Simulation summary

compound & symmetry & theory & result \\
\hline
Y₅In₃ & I4/mcm & r²SCAN & volume 28.6 Å3/atom \\
RaGe & Cmcm & r²SCAN & density ρ 6.92 g/cm3; energy above the convex hull of competing phases -14 meV/atom; E_coh 3.22 eV/atom; electronic density of states at the Fermi level N(E_F) 0.25 per eV per atom \\